Simulation summary

## Y2MnPt3Si4 (space group P-4m2)
DFT-r2SCAN results
mean local plus induced spin moment per Mn atom: 3.57 μ_B

## FeWN2 (space group P63/mmc)
DFT-r2SCAN results
mean local plus induced spin moment per Fe atom: 3.87 μ_B

## K2LiAgF6 (space group Fm-3m)
DFT-r2SCAN results
mean local plus induced spin moment per Ag atom: 2 μ_B

## Ba2ScGeO6 (space group Fm-3m)
DFT-r2SCAN results
mean local plus induced spin moment per O atom: 0.17 μ_B

## Ti4CoSn (space group P4/mcc)
DFT-r2SCAN results
mean local plus induced spin moment per Ti atom: 0.51 μ_B

## Ra2MnUO6 (space group Fm-3m)
r²SCAN+U results
mean local plus induced spin moment per Mn atom: 5 μ_B